With r2SCAN+U, we obtain for Mn3OF5 in C2/m, No. 12 (remark: without scattering by spins) a BTE-calculated LTC along the a axis at 300 K using r2SCAN+U of 5.23 W m⁻¹ K⁻¹, a b-axis κL at 300 K from the phonon BTE with r2SCAN+U of 4.46 W m⁻¹ K⁻¹, a phonon thermal conductivity in the c direction at 300 K from the BTE with r2SCAN+U force constants of 4.36 W m⁻¹ K⁻¹, a largest principal value of the r2SCAN+U BTE lattice thermal conductivity tensor at 300 K of 6.10 W m⁻¹ K⁻¹ and a directionally averaged isotopically pure lattice thermal conductivity κ_lat at 300 K from the Boltzmann transport equation with r²SCAN+U of 4.90 W m⁻¹ K⁻¹.